We ran r2SCAN on Cu3Au-type Pt₃In and found that its unit-cell volume (Z = 1) is 64.67 Å³.

When ordered ZnS₀.₅Se₀.₅ (P3m1, trigonal) is calculated with revPBE, the unit-cell volume is 89.51 Å³ and the number of atoms in the cell is 4.

We ran rev-vdW-DF2 on Mo3ReS5Se3 (P3m1) and found that its unit-cell volume is 224.3 Å³ and its number of atoms in the cell is 12.

We ran r2SCAN on UIrGe2 (Immm) and found that its unit-cell volume (Z = 8) is 616.6 Å³.

We ran r2SCAN on CrNi12Sb3 (P4/mmm) and found that its unit-cell volume is 195.0 Å³ and its number of atoms in the cell is 16.

When lithium tantalum selenide (LiTaSe₃) (Pnma, orthorhombic) is calculated with PBEsol, the unit-cell volume (Z = 4) is 421.1 Å³.

When gold nickel oxide (AuNiO₂) (R3̄m, rhombohedral) is calculated with r2SCAN, the unit-cell volume (hexagonal axes, Z = 3) is 136.7 Å³ and the volume per atom is 11.39 Å³.

We ran r2SCAN+SOC on KRb5Cu2Br4 (C2/m) and found that its unit-cell volume is 992.0 Å³, its number of formula units Z is 2 and its volume per atom is 41.33 Å³.

When LiGaSe2 (P-4m2) is calculated with r2SCAN+D4, the unit-cell volume (4 atoms) is 90.78 Å³.

When Rb2MnOF4 (P4/mmm) is calculated with r2SCAN+U, the unit-cell volume (8 atoms) is 141.1 Å³ and the volume per atom is 17.64 Å³.

When rubidium silver bismuth fluoride (Rb₂AgBiF₆) (Fm3̄m, cubic) is calculated with r2SCAN+rVV10, the unit-cell volume (40 atoms) is 776.8 Å³.

We ran OFR2 on scandium aluminum silicide (ScAl₂Si) (I4̄m2, tetragonal) and found that its unit-cell volume (Z = 2) is 130.1 Å³.